Simulation summary

MnC2O4·2H2O in C2/c; r²SCAN+U+rVV10; CBM effective mass 3.20 m₀